First-principles data

With HSE, we obtain for Au1 Pd2 Zn3 (P4/mmm) ((001)-plane biaxial strain: +1.5%, cell clamped out of plane) a lowest optical phonon at the zone centre (negative if imaginary) of 54.34 cm⁻¹.

With r²SCAN, we obtain for As1 Rh1 S1 (P2_13) an energy above hull of 7 meV/atom, a cohesive energy of 4.49 eV/atom and a density of 7.12 g/cm³. Experiment gives As1 Rh1 S1 (pyrite type, Pa-3) a density of 7.22 g/cm³ (298 K, X-ray density).

Calculations on Nb2 Se6 Ti1 (C2/m) with r2SCAN+rVV10 yield an elastic constant (C11) of 47.6 GPa, an elastic constant (C12) of 21.3 GPa, an elastic constant (C13) of 24.7 GPa, an elastic constant (C22) of 136 GPa, an elastic constant (C23) of 23.1 GPa and an elastic constant (C33) of 111 GPa.

Calculations on BaIrP (P213) with HSE06 + SOC yield a undoped Seebeck coefficient with scattering by density of states (300 K) of -11 μV/K, a undoped Seebeck coefficient with scattering by density of states (600 K) of -22 μV/K and a undoped Seebeck coefficient with scattering by density of states (900 K) of -35 μV/K.

Calculations on Co1 Ge2 Pd1 (Pmc2_1) with r²SCAN yield a mean Bader basin volume (Co) of 11.9 Å³, a mean Bader basin volume (Pd) of 16.8 Å³ and a mean Bader basin volume (Ge) of 14.7 Å³.

Calculations on Ce1 K3 Pu2 S6 (C2/m) with r2SCAN+rVV10 yield a distance to the next valence band of its spin of 0.49 eV and a distance to the valence top of the other spin of 2.19 eV.

Calculations on S1 Se2 Si1 Y4 (P2/m) with r²SCAN yield a shear modulus of 52.0 GPa, a Young's modulus of 128 GPa, a Poisson ratio of 0.23, a density of 5.03 g/cm³, a hydrostatic bulk modulus of 79.9 GPa and a universal anisotropy index of 0.77.

With r2SCAN with HSE06 band edges, we obtain for antisite Sm on the Cs sublattice in C2 Cs1 O6 Sm1 (C2/c) (remark: further charges may be stable; 4f levels left out) a transition level above valence band (+2/0) of 3.72 eV and a transition level below conduction band (+2/0) of 2.32 eV.

Calculations on cooperite (platinum(II) sulfide) with r²SCAN yield a thermal expansion at 300 K (a) of 3.3 ppm/K, a thermal expansion at 300 K (b) of 3.3 ppm/K and a thermal expansion at 300 K (c) of 5.7 ppm/K.

With r2SCAN+rVV10, we obtain for Cs2 Dy1 Lu1 S4 (P-3m1) (remark: 4f levels left out) a computed band gap of 2.4 eV.

With HSE, we obtain for a (11-20)-oriented slab of Ce1 Cu2 Li1 P2 (~8 Å thick) an ionization potential of 3.7 eV.

With r²SCAN, we obtain for Hf4C3N (Pm-3m) (remark: metallic, and in good metals electrons carry most of the heat) an electronic thermal conductivity by Wiedemann Franz at 300 K of 52 W/(m K), a bulk over shear modulus of 1.24, a longitudinal sound speed of 6.42 km/s, a transverse sound speed of 4.00 km/s, a mean sound speed of 4.41 km/s, a Debye temperature of 569 K and a minimum lattice thermal conductivity of 1.5 W/(m K).